DFT results

Calculations on rhombohedral Mg₃SeO₆ (space group No. 148) with r2SCAN meta-GGA yield a cell volume V (hexagonal axes) of 610.8 Å³ and a number of atoms in the cell of 60.

With LAK, we obtain for β-LiAl (space group No. 227) a cell volume V of 252.6 Å³ and a number of formula units Z of 8.

Calculations on hexagonal TiNbGeC (space group No. 187) with r2SCAN meta-GGA yield a cell volume V (Z = 2) of 110.2 Å³ and a volume per atom of 13.78 Å³.

With PET-OMat-S (machine-learned potential), we obtain for orthorhombic MgZrCo (space group No. 63) a cell volume V of 222.8 Å³, a number of atoms in the cell of 12 and a volume per atom of 18.57 Å³.

Calculations on orthorhombic MgZnTe₂ (space group No. 26) with CHGNet 0.3.0 (machine-learned potential) yield a cell volume V of 254.7 Å³ and a number of atoms in the cell of 8.

Calculations on orthorhombic Rb₂PdBr₃I (space group No. 38) with DFT (PBEsol) yield a cell volume V (Z = 2) of 532.0 Å³.

Calculations on hexagonal TiSiC₂ (space group No. 186) with DFT (PBEsol) yield a cell volume V of 92.46 Å³ and a number of formula units Z of 2.

With r2SCAN meta-GGA, we obtain for cubic Zr₂MoRh (space group No. 225) a cell volume V (16 atoms) of 285.9 Å³.

Calculations on Zr5Zn3 (space group Im-3m) with r2SCAN meta-GGA yield a cell volume V of 311.2 Å³ and a number of formula units Z of 2.

With r2SCAN meta-GGA, we obtain for Sc3GaN4 (space group P3m1) a cell volume V (80 atoms) of 912.0 Å³.

Calculations on hexagonal Sr₂Tl₃In₃ (space group No. 187) with r2SCAN meta-GGA yield a cell volume V of 236.2 Å³ and a number of formula units Z of 1.

Calculations on triclinic KHg₂RuCl₈ (space group No. 2) with r2SCAN+rVV10 yield a cell volume V (12 atoms) of 323.2 Å³.

Calculations on tetragonal GeW₂ (space group No. 139) with revPBE yield a cell volume V (6 atoms) of 94.53 Å³.

With revPBE+D3, we obtain for antifluorite Rb₂S (space group No. 225) a cell volume V (12 atoms) of 467.2 Å³.

With r2SCAN+rVV10, we obtain for trigonal CdSi₄P₄Cl₂ (space group No. 149) a cell volume V (Z = 6) of 1473 Å³.

With MACE-MPA-0 (machine-learned potential), we obtain for cubic Pd (space group No. 225) a cell volume V (4 atoms) of 62.08 Å³.

With PET-OMat-S (machine-learned potential), we obtain for cubic CsKMoBr₆ (space group No. 216) a cell volume V of 1285 Å³ and a number of formula units Z of 4.

With OFR2, we obtain for rhombohedral BeZn₄SSe₄ (space group No. 160) a cell volume V (hexagonal axes) of 619.0 Å³, a number of atoms in the cell of 30 and a volume per atom of 20.63 Å³.

With PET-OMat-S (machine-learned potential), we obtain for trigonal RbFeMo₂O₈ (space group No. 164) a cell volume V of 216.6 Å³, a number of atoms in the cell of 12 and a volume per atom of 18.05 Å³.

Calculations on tetragonal VZrTi₂N₄ (space group No. 123) with DFT (PBEsol) yield a cell volume V of 78.85 Å³, a number of atoms in the cell of 8 and a volume per atom of 9.856 Å³.

Calculations on Na2PdAu3 (space group R-3m) with r2SCAN meta-GGA yield a cell volume V (hexagonal axes) of 352.3 Å³ and a number of atoms in the cell of 18.

With DFT (PBEsol), we obtain for tetragonal Ga₂AsBi (space group No. 122) a cell volume V of 431.4 Å³ and a number of atoms in the cell of 16.

Calculations on tetragonal LaAu₂O₄ (space group No. 88) with r2SCAN meta-GGA yield a cell volume V of 394.5 Å³ and a number of formula units Z of 4.

With r2SCAN+rVV10, we obtain for monoclinic AsOBr (space group No. 4) a cell volume V (Z = 2) of 140.9 Å³.